Calculations on ScY3 [No. 194] with r2SCAN yield a volume of the conventional unit cell of 251.4 Å³ and a number of atoms in the cell of 8.
Calculations on Nb2TaN3 [No. 8] with PBEsol yield a unit cell volume (Z = 2) of 127.8 Å³ and a volume per atom of 10.65 Å³.